Compound  Space group  Method  Remark  Result
Sc2IrGe  P21/m  DFT (r2SCAN)  -  conventional cell volume 147.4 Å³; number of atoms in the cell 8; volume per atom 18.42 Å³
Al2 Cu1 La8  C2/m, #12  DFT (r2SCAN)  -  conventional cell volume 676.7 Å³; number of atoms in the cell 22
Mn5 O12 W1  Cmmm, #65  DFT (r2SCAN)  -  conventional cell volume 355.3 Å³; number of atoms in the cell 36; volume per atom 9.870 Å³
Ni5 Pt1  P-6m2, #187  hybrid DFT (HSE06)  doubtful: the cell isn't fully relaxed  conventional cell volume 74.21 Å³; number of atoms in the cell 6
Cu5 Ga1  P-62m, #189  DFT (r2SCAN)  -  conventional cell volume 71.10 Å³; number of formula units Z 1
Cd1 Ge1 Te4 Tl2  I-42m, #121  r²SCAN+rVV10  -  conventional cell volume 506.2 Å³; number of atoms in the cell 16
Ca1 I4 Sn1  Pmm2, #25  HSE06+D3  -  conventional cell volume 235.3 Å³; number of atoms in the cell 6
Cl4 In1 O1 Os1  C2/m, #12  DFT (LDA)  -  conventional cell volume (Z = 2) 275.3 Å³
La2Mg3Ni2Ga  Cm  DFT (r2SCAN)  -  conventional cell volume (16 atoms) 338.1 Å³; volume per atom 21.13 Å³
PbCl2-type BaI2  -  DFT (PBEsol)  -  conventional cell volume (Z = 4) 485.6 Å³
Ge1 Se2 Sn1  R-3m, #166  DFT (PBEsol)  -  conventional cell volume (hexagonal axes) 571.9 Å³; number of formula units Z 6
B4 Ga3 P7  I-4m2, #119  DFT (PBEsol)  -  conventional cell volume (28 atoms) 416.0 Å³
Bi3 Na1  P4/mmm, #123  r²SCAN+rVV10  -  conventional cell volume (4 atoms) 123.7 Å³; volume per atom 30.93 Å³
Ba2 Ca1 O6 Re1  Fm-3m, #225  DFT (r2SCAN)  -  conventional cell volume (Z = 4) 587.2 Å³; volume per atom 14.68 Å³
Hf1 In3 Nb2 Ti6  Cmmm, #65  r²SCAN+D3(BJ)  -  conventional cell volume (Z = 2) 439.0 Å³
Nb1 Re1 Se4  Pmma, #51  HSE06+D3  -  conventional cell volume (Z = 2) 231.0 Å³
Br2 Cl4 Cs2 Ti1  Imm2, #44  PET-OMAD-S (machine-learned potential)  -  conventional cell volume (Z = 2) 553.7 Å³; volume per atom 30.76 Å³
Ba4 Ca1 Zn1  P4/mmm, #123  DFT (r2SCAN)  -  conventional cell volume 304.9 Å³; number of atoms in the cell 6
RhAu3Zn6  P21/m  DFT (r2SCAN)  -  conventional cell volume 299.6 Å³; number of formula units Z 2
As1 B3 N2  I-4m2, #119  DFT (PBEsol)  -  conventional cell volume (Z = 2) 97.56 Å³
Al2 At3  I41/amd, #141  DFT (PBEsol)  -  conventional cell volume (20 atoms) 693.6 Å³
Hf1 S1 Se7 Zr3  P3m1, #156  PET-OMat-S+D3(BJ) (machine-learned potential)  -  conventional cell volume 288.3 Å³; number of formula units Z 1
Au1 I1 Te1  P21/c, #14  HSEsol  -  conventional cell volume 399.2 Å³; number of formula units Z 4
Pt4GaAl3  P4/mmm  DFT (PBEsol)  -  conventional cell volume 115.3 Å³; number of formula units Z 1